Simulation summary

According to r2SCAN+rVV10, SrVP (P4/nmm) has an unscreened Drude ħω_p of 1.59 eV, a lowest unscreened intraband plasma energy over electric-field directions of 0.85 eV, an energy of the lowest-lying plasmon of 14.65 eV, a total solar absorptance of an opaque surface of 57 %, a daylight transmission at 10 nm thickness of 40 % and an energy width ΔE of the hyperbolic window of 0.00 eV.
According to r²SCAN, Hf3MnRh2 (P4/mmm) has an unscreened Drude ħω_p of 4.64 eV, a lowest unscreened intraband plasma energy over electric-field directions of 3.20 eV, an energy of the lowest-lying plasmon of 12.88 eV, a total solar absorptance of an opaque surface of 45 %, a daylight transmission at 10 nm thickness of 26 % and an energy width ΔE of the hyperbolic window of 0.00 eV.
According to r²SCAN, GdMn4Al8 (I4/mmm) has an unscreened Drude ħω_p of 3.73 eV, a lowest unscreened intraband plasma energy over electric-field directions of 3.62 eV, an energy of the lowest-lying plasmon of 16.70 eV, a total solar absorptance of an opaque surface of 43 %, a daylight transmission at 10 nm thickness of 27 % and an energy width ΔE of the hyperbolic window of 0.00 eV.
At the r²SCAN level, ZrCuZn (P-6m2) shows an unscreened Drude ħω_p of 4.85 eV, a lowest unscreened intraband plasma energy over electric-field directions of 3.31 eV, an energy of the lowest-lying plasmon of 14.96 eV, a −Re(ε)/Im(ε) at a wavelength of 633 nm of 0.41, a total solar absorptance of an opaque surface of 38 % and a daylight transmission at 10 nm thickness of 21 %.
According to r²SCAN, TiGaAl2 (P4/mmm) has an unscreened Drude ħω_p of 6.03 eV, an energy of the lowest-lying plasmon of 16.31 eV, a total solar absorptance of an opaque surface of 42 %, a daylight transmission at 10 nm thickness of 24 %, an energy width ΔE of the hyperbolic window of 0.00 eV and an avg. Im ε_inter for λ from 800 to 2500 nm of 23.
According to r²SCAN, Hf3Co2Ru (P4/mmm) has an unscreened Drude ħω_p of 3.99 eV, a lowest unscreened intraband plasma energy over electric-field directions of 3.42 eV, an energy of the lowest-lying plasmon of 16.67 eV, a total solar absorptance of an opaque surface of 50 %, a daylight transmission at 10 nm thickness of 26 % and an energy width ΔE of the hyperbolic window of 0.00 eV.
According to r2SCAN+rVV10, rock-salt YbSe has an unscreened Drude ħω_p of 1.23 eV, an energy of the lowest-lying plasmon of 12.43 eV, a total solar absorptance of an opaque surface of 73 %, a daylight transmission at 10 nm thickness of 73 % and an avg. Im ε_inter for λ from 800 to 2500 nm of 12.
At the r²SCAN level, SrPtAu2In (Imm2) shows an unscreened Drude ħω_p of 5.17 eV, a lowest unscreened intraband plasma energy over electric-field directions of 4.82 eV, an energy of the lowest-lying plasmon of 10.55 eV, a −Re(ε)/Im(ε) at a wavelength of 633 nm of 0.55, a total solar absorptance of an opaque surface of 37 % and a daylight transmission at 10 nm thickness of 35 %.
According to r²SCAN, MgZn4Al (F-43m) has an unscreened Drude ħω_p of 7.97 eV, an energy of the lowest-lying plasmon of 12.72 eV, a −Re(ε)/Im(ε) at a wavelength of 633 nm of 2.1, a total solar absorptance of an opaque surface of 13 %, a daylight transmission at 10 nm thickness of 13 % and an avg. Im ε_inter for λ from 800 to 2500 nm of 106.
At the r²SCAN level, Pd3Pt2Al (Cmmm) shows an unscreened Drude ħω_p of 5.17 eV, a lowest unscreened intraband plasma energy over electric-field directions of 4.67 eV, a −Re(ε)/Im(ε) at a wavelength of 633 nm of 0.60, a total solar absorptance of an opaque surface of 30 %, a daylight transmission at 10 nm thickness of 22 % and an energy width ΔE of the hyperbolic window of 0.00 eV.
At the r²SCAN level, Ir4PdGa5 (P4/mmm) shows an unscreened Drude ħω_p of 5.57 eV, a lowest unscreened intraband plasma energy over electric-field directions of 5.33 eV, an energy of the lowest-lying plasmon of 20.24 eV, a −Re(ε)/Im(ε) at a wavelength of 633 nm of 0.03, a total solar absorptance of an opaque surface of 42 % and a daylight transmission at 10 nm thickness of 34 %.
At the r²SCAN level, Sc2AsTe (R3m) shows an unscreened Drude ħω_p of 2.88 eV, a lowest unscreened intraband plasma energy over electric-field directions of 1.37 eV, an energy of the lowest-lying plasmon of 0.81 eV, an interband transition threshold of 0.83 eV, a width of the transparent region above the plasmon frequency of 0.02 eV and a total solar absorptance of an opaque surface of 60 %.